A vanadium-on-Sn substitution in inverse spinel magnesium orthostannate (Imma, #74) (under the most favorable growth conditions for the defect) was studied in r²SCAN with HSE06 band edges, where its defect formation energy at the valence band maximum (q = +1) equals -1.70 eV and its defect formation energy at the valence band maximum (q = -1) equals 4.20 eV.